Calculated properties

At the DFT (r2SCAN) level, GdTb(PO4)2 (space group I-4m2) shows a total magnetization excluding the 4f moments of terbium of 7 μB per formula unit and a magnetization μ<sub>0M</sub> (Tb-4f moments not included) of 0.56 T.